Simulation summary

Mg3TeO6 [R-3] by r2SCAN+rVV10 → depth of the self-trapped electron's level 2.00 eV, electron self-trapping energy 0.40 eV, self-trapping energy of an electron on a metal or metalloid 0.40 eV
sodium hexatitanate [C2/m] by r2SCAN → depth of the self-trapped electron's level 0.92 eV, electron self-trapping energy 0.39 eV